First-principles data

Q: What does r2SCAN+U+rVV10 give for Fe1 O6 Sn1 Ti1 (P-421m, #113) (remark: the magnetic order is undecided)?
A: The magnetic moment is 0.00 μB/formula unit.

Task: estimate the DFT-r2SCAN result for Li3NiNCl (Imm2).
Answer: net magnetic moment 0.07 μB per formula unit

Task: estimate the r2SCAN+rVV10 result for BiS (C2/m).
Answer: net moment 0.00 μB/formula unit

Task: estimate the DFT-HSE06 result for Ba2 Ge1 Hf1 O6 (Fm-3m, #225).
Answer: net moment per formula unit 0.00 μB